Simulation summary

We ran r2SCAN+rVV10 on AlS3Y (Ama2) and found that its mean in-plane effective mass of electrons me* is 0.52 m_e.